First-principles data

Task: estimate the r²SCAN result for BaMg4Ga2Pb (P4/mmm).
Answer: unit cell volume 208.7 Å³ and number of formula units Z 1

Task: estimate the GGA-PBEsol result for Cd3HgS3Te (Cm).
Answer: unit cell volume 431.6 Å³ and number of formula units Z 2

Q: What does optB88-vdW give for ScAgSSe (R3m)?
A: The unit cell volume (hexagonal axes) is 269.8 Å³ and the number of formula units Z is 3.

Q: What does vdW-DF-cx give for Sr3Ir (Cmcm)?
A: The unit cell volume is 552.6 Å³ and the number of formula units Z is 4.

Task: estimate the r²SCAN result for Mg2HfZrPt4 (P4/mmm).
Answer: unit cell volume 137.1 Å³ and number of formula units Z 1

Task: estimate the r2SCAN+rVV10 result for SrHfGeO5 (C2/c).
Answer: unit cell volume (32 atoms) 441.9 Å³

Task: estimate the r²SCAN result for Ti3CN2 (P-3m1).
Answer: unit cell volume 58.14 Å³ and number of formula units Z 1

Q: What does r²SCAN give for LiNi4Cd8 (I4/mmm)?
A: The unit cell volume is 456.6 Å³ and the number of atoms in the cell is 26.

Task: estimate the SevenNet-l3i5 (machine-learned potential) result for B1 TiC.
Answer: unit cell volume (Z = 4) 81.47 Å³ and volume per atom 10.18 Å³

Task: estimate the WC result for CaLaIr2 (Fm-3m).
Answer: unit cell volume (16 atoms) 332.1 Å³

Q: What does r²SCAN give for In3SnO6 (Ia-3)?
A: The unit cell volume (Z = 8) is 1073 Å³ and the volume per atom is 13.41 Å³.

Q: What does GGA-PBE give for Ga (Cmce)?
A: The unit cell volume (8 atoms) is 164.3 Å³.